First-principles data

With r2SCAN meta-GGA, we obtain for InHfIrO6 (space group P42nm) a volume of the unit cell of 218.2 Å³ and a number of atoms in the cell of 18.

With r2SCAN meta-GGA, we obtain for monoclinic iron disilicide (space group C2/m) a unit-cell volume (12 atoms) of 144.4 Å³.

Calculations on monoclinic GaPS₂Se₂ (space group P2/m) with PBE+D3(BJ) yield a volume of the conventional unit cell of 115.3 Å³ and a number of atoms in the cell of 6.

With r²SCAN+rVV10, we obtain for monoclinic Ge₂I₃Br (space group C2/m) a unit cell volume of 826.3 Å³, a number of formula units Z of 4 and a volume per atom of 34.43 Å³.

Calculations on tetragonal SnTiSr₂O₆ (space group P4mm) with rigid-ion Morse (force field) (remark: doubtful) yield a unit cell volume of 127.5 Å³ and a number of formula units Z of 1.

Calculations on cubic CuMoHf₂ (space group Fm3̄m) with SCAN yield a volume of the conventional unit cell of 274.3 Å³, a number of atoms in the cell of 16 and a volume per atom of 17.14 Å³.

With PET-OMAD-S (machine-learned potential), we obtain for Ba2GaO3Br (space group P4/nmm) a volume of the unit cell (14 atoms) of 261.5 Å³.

With r2SCAN meta-GGA, we obtain for Sc6InGa (space group P-6m2) a unit cell volume of 177.2 Å³ and a number of atoms in the cell of 8.

With r2SCAN meta-GGA, we obtain for La2Ir4Ga3Sb (space group P-4m2) a cell volume V (Z = 1) of 196.6 Å³.

Calculations on SnHfSi2O8 (space group P2/m) with DFT (PBEsol) yield a volume of the conventional unit cell of 120.4 Å³, a number of atoms in the cell of 12 and a volume per atom of 10.04 Å³.

With r2SCAN meta-GGA, we obtain for rhombohedral FrNS₃ (space group R3m) a unit-cell volume (hexagonal axes) of 457.1 Å³ and a number of formula units Z of 3.

With r2SCAN meta-GGA, we obtain for monoclinic Cu₂SiSe₃ (space group Cc) a volume of the unit cell (24 atoms) of 496.4 Å³.

With r²SCAN+rVV10, we obtain for cubic RhLaTe (space group F4̄3m) a unit cell volume of 302.2 Å³ and a number of formula units Z of 4.

Calculations on hexagonal Nb₂ScB₆ (space group P6/mmm) with r2SCAN meta-GGA yield a unit cell volume (Z = 1) of 84.20 Å³.

With DFT (PBEsol), we obtain for orthorhombic Ti₂SnSr₃O₉ (space group Cmmm) a cell volume V of 370.9 Å³, a number of formula units Z of 2 and a volume per atom of 12.36 Å³.

With r²SCAN+D4, we obtain for AsCl3 (space group P212121) a conventional cell volume of 453.6 Å³ and a number of formula units Z of 4.

With r2SCAN meta-GGA, we obtain for cubic Zn₃Zr₃N (space group Fd3̄m) a unit cell volume (Z = 16) of 1763 Å³.

With HISS, we obtain for tetragonal ordered Hf₀.₅Ti₀.₅Zr₂In₂ (space group P4/m) a conventional cell volume of 224.3 Å³ and a number of atoms in the cell of 10.

With DFT (PBEsol), we obtain for orthorhombic W₃Ta₂Ti (space group Amm2) a volume of the conventional unit cell of 195.3 Å³, a number of atoms in the cell of 12 and a volume per atom of 16.27 Å³.

Calculations on AgCuHgGeTe4 (space group I-4) with PET-OMAD-S (machine-learned potential) yield a cell volume V (Z = 2) of 475.8 Å³ and a volume per atom of 29.74 Å³.

Calculations on Mg5RhPd4 (space group P4/mmm) with r2SCAN meta-GGA yield a cell volume (Z = 1) of 154.6 Å³ and a volume per atom of 15.46 Å³.

With PBE+D3(BJ), we obtain for cubic magnesium telluride (space group F4̄3m) a conventional cell volume of 263.5 Å³ and a number of formula units Z of 4.

Calculations on β-sulfate of potash with r2SCAN meta-GGA yield a unit cell volume (Z = 4) of 429.0 Å³.

With r²SCAN+D3(BJ), we obtain for C4H8N2O2Te (space group P-1) a volume of the conventional unit cell (34 atoms) of 345.1 Å³ and a volume per atom of 10.15 Å³.